Calculated properties

Task: estimate the r2SCAN+rVV10 result for K3SbTe3 in P213.
Answer: density 3.78 g/cm³, energy above competing phases -56 meV/atom and cohesive energy 2.80 eV/atom

Q: What does DFT-r2SCAN give for Fe4P2Y in P4_2/mnm, No. 136?
A: The density is 6.40 g/cm³, the energy above competing phases is 40 meV/atom, the cohesive energy is 4.87 eV/atom and the states at Fermi level is 0.49 per eV per atom.

Task: estimate the r2SCAN+D4 result for AsCl7GaLi in P6_3mc, No. 186.
Answer: density 2.37 g/cm³ and energy above competing phases 44 meV/atom

Q: What does optB86b-vdW give for HfInIrMg in F-43m, No. 216?
A: The density is 12.00 g/cm³.

Task: estimate the DFT-r2SCAN result for B2C2Mo3Ru2 in R3m, No. 160.
Answer: density 9.03 g/cm³, energy above competing phases 153 meV/atom, cohesive energy 6.46 eV/atom and states at Fermi level 0.38 per eV per atom

Q: What does DFT-r2SCAN give for FeMn3Se5 in Cm, No. 8?
A: The density is 4.95 g/cm³, the energy above competing phases is 74 meV/atom, the cohesive energy is 3.68 eV/atom and the states at Fermi level is 0.37 per eV per atom.

Task: estimate the r2SCAN+rVV10 result for K3S2Se in P-62m, No. 189.
Answer: density 2.31 g/cm³, energy above competing phases 6 meV/atom and cohesive energy 3.05 eV/atom

Task: estimate the DFT-r2SCAN result for Ag2Sn2Sr in I4/mmm, No. 139.
Answer: density 6.99 g/cm³, energy above competing phases -13 meV/atom and states at Fermi level 0.31 per eV per atom

Task: estimate the r2SCAN+U+rVV10 result for BMnO4Ra in P2_1/m, No. 11.
Answer: density 6.11 g/cm³ and energy above competing phases 50 meV/atom

Task: estimate the r2SCAN+rVV10 result for CsSe6Th2 in Immm, No. 71.
Answer: density 6.45 g/cm³, energy above competing phases -35 meV/atom, cohesive energy 5.01 eV/atom and states at Fermi level 0.08 per eV per atom

Task: estimate the DFT-r2SCAN result for Ca2LaO6Sb in P2_1/c, No. 14.
Answer: density 5.18 g/cm³, energy above competing phases 64 meV/atom and cohesive energy 5.62 eV/atom

Task: estimate the r2SCAN+rVV10 result for TlCoMn3O8 in P-3m1.
Answer: density 5.09 g/cm³, energy above competing phases 21 meV/atom and cohesive energy 4.90 eV/atom